{"compound": "Ca2SiB2O7", "space_group": "P-421m", "system": "(100) surface, ending in O over Ca", "method": "DFT (r2SCAN)", "empty surface states below conduction bottom [eV]": 1.10, "tensile surface stress averaged over directions [N/m]": -0.4}
{"compound": "orthorhombic CoMoTeO6", "space_group": "P2_12_12", "system": "(013) surface plane, a half layer of O termination above a half layer of Te, O (out of CoO2), a half layer of O, Mo, O, O, a half layer of O, CoO (out of CoO2), a half layer of Te, CoO2, a half layer of O and Mo", "method": "r2SCAN+U+rVV10", "empty surface states below conduction bottom [eV]": 0.28, "tensile surface stress averaged over directions [N/m]": 0.4}
{"compound": "rhombohedral CuHPO4", "space_group": "R-3", "system": "(10-11) surface plane, Cu termination above HO4", "method": "DFT (r2SCAN)", "empty surface states below conduction bottom [eV]": 0.29, "tensile surface stress averaged over directions [N/m]": 0.2}
{"compound": "orthorhombic Ag2O3", "space_group": "Fdd2", "system": "(010) surface plane, O termination above Ag", "method": "DFT (r2SCAN)", "empty surface states below conduction bottom [eV]": 0.27, "tensile surface stress averaged over directions [N/m]": 1.2}
{"compound": "hexagonal Sm3MnAlS7", "space_group": "P6_3", "system": "(10-10) surface plane, a half layer of Mn termination above 2 S", "method": "DFT (r2SCAN)", "remark": "4f levels left out", "empty surface states below conduction bottom [eV]": 0.10, "tensile surface stress averaged over directions [N/m]": -0.2}
{"compound": "trigonal SrCa2Bi2", "space_group": "P-3m1", "system": "(0001) surface plane, Ca termination above Bi", "method": "r2SCAN+rVV10", "empty surface states below conduction bottom [eV]": 0.17, "tensile surface stress averaged over directions [N/m]": 0.6}
{"compound": "orthorhombic SbAsS3", "space_group": "Pnma", "system": "(102) surface plane, a half layer of S termination above Sb", "method": "r2SCAN+rVV10", "empty surface states below conduction bottom [eV]": 0.35, "tensile surface stress averaged over directions [N/m]": 0.2}
{"compound": "monoclinic NaOH", "space_group": "P2_1/m", "system": "(001) surface plane, H termination above O", "method": "r2SCAN+rVV10", "empty surface states below conduction bottom [eV]": 0.82, "tensile surface stress averaged over directions [N/m]": 0.5}